crystal & space group & theory & size of the spin moment per cobalt atom with spin-orbit interaction included [Bohr magnetons] \\
\hline
IrCoSb$_{2}$ & P$\bar{3}$m1 & DFT (r2SCAN) & 0.75 \\